DFT results

According to r2SCAN, rocksalt ZrN (space group #225) has a volume of the conventional unit cell of 96.48 Å³ and a number of atoms in the cell of 8.